Computed values

Within r2SCAN+U, Sr2TiTaO6 (P4/mmm) is found to have a density of states at the Fermi energy of 0.13 per eV per atom, a γ_bare of 3.1 mJ/(mol K²), a mass density of 6.55 g cm⁻³ and an E_form (SOC) of -3.379 eV atom⁻¹.